Computed values

## CaVO3 (P-1)
r2SCAN+U results
remark: has imaginary modes; may be too low, without LO-TO splitting
maximum phonon wavenumber: 795 1/cm